Computed values

formula	space group	system	method	remark	highest zone-center phonon [cm⁻¹]
Li₄BaBi₂	R3̄m	-	PET-OMAD-S (machine-learned potential)	without LO-TO splitting	351
Na₅OsO₆	C2/m	-	PBEsol+U	without LO-TO splitting	724
half-Heusler ZrCoAs	-	+2.4% biaxial strain in (001), no Poisson relaxation	r2SCAN meta-GGA	without LO-TO splitting	238
Ag₄CdGe₂S₇	Cc	-	r2SCAN meta-GGA	without LO-TO splitting	415
Ag₂InBS₄	I4̄	-	PET-OMat-S (machine-learned potential)	without LO-TO splitting	585
AlGa₃S₄	C2	-	r2SCAN meta-GGA	without LO-TO splitting	435
Pd₂Cd₅Ag	Cmmm	-	PET-OMat-S (machine-learned potential)	doubtful: it relaxed to a cell whose proportions differ from the given one's by over 8%; without LO-TO splitting	162
ZrIr₂SSe₅	Cm	-	r2SCAN+rVV10	without LO-TO splitting	340
HfFe₄Zn₂Ge	P4/mmm	-	DFT (PBEsol)	doubtful: it relaxed to a cell whose proportions differ from the given one's by over 8%; without LO-TO splitting	298
Nb₂InC MAX phase	-	-	r2SCAN meta-GGA	without LO-TO splitting	624
Pb₆LaO₇Cl	C2/m	-	r2SCAN+rVV10	without LO-TO splitting	555
Mg₂SiTe₄	I4̄2m	-	DFT (PBEsol)	without LO-TO splitting	366
TiTeO₄	Pna2₁	-	r2SCANh	without LO-TO splitting	857
Hf₂In₂N	R3̄m	keeping the Ti₂In₂N lattice	DFT (PBEsol)	without LO-TO splitting	629
BiMgIrO₆	P3̄1c	-	r2SCAN meta-GGA	without LO-TO splitting	679
KNa₂AuO₂	Pnnm	-	SevenNet-l3i5 (machine-learned potential)	without LO-TO splitting	541
monoclinic AlNbO₄	-	-	r2SCAN meta-GGA	without LO-TO splitting	934
LaPtIn₃	I4mm	-	MACE-MPA-0 (machine-learned potential)	without LO-TO splitting	183
Ca₃FeRhO₆	R3̄c	-	r2SCAN+U	without LO-TO splitting	660